## K5 O2 Sr2 (I-42m, No. 121)
r2SCAN results
net moment per formula unit: 0.00 μB